Computed values

With GGA-PBEsol, we obtain for monoclinic Cu2CoIrS4 (Pm, #6) a unit cell volume of 133.9 Å³ and a number of atoms in the cell of 8.
Calculations on orthorhombic NaPd3H4 (Pbam, #55) with r²SCAN yield a unit-cell volume of 154.4 Å³ and a number of atoms in the cell of 16.
With r²SCAN, we obtain for Ta3Si5 (P4/mmm) a cell volume of 119.4 Å³, a number of atoms in the cell of 8 and a volume per atom of 14.93 Å³.
With GGA-PBEsol, we obtain for rhombohedral Sc4PdNi2Zn (R-3m, #166) a conventional cell volume (hexagonal axes) of 395.4 Å³, a number of formula units Z of 3 and a volume per atom of 16.48 Å³.